Compound & Symmetry & Theory & Result \\
\hline
La2RhCuGe2 & P-6m2 & DFT-r2SCAN & field gradient Vzz (La) -7.76 ×10²¹ V/m²; field gradient's asymmetry (La) 0.00; quadrupole coupling size (La) 38.7 MHz; highest NQR line (La) 8.29 MHz; field gradient Vzz (Rh) 8.79 ×10²¹ V/m²; field gradient's asymmetry (Rh) 0.00 \\
La3Si5 & P-62c & DFT-r2SCAN & field gradient Vzz (La) 2.22 ×10²¹ V/m²; field gradient's asymmetry (La) 0.11; quadrupole coupling size (La) 11.0 MHz; highest NQR line (La) 2.36 MHz \\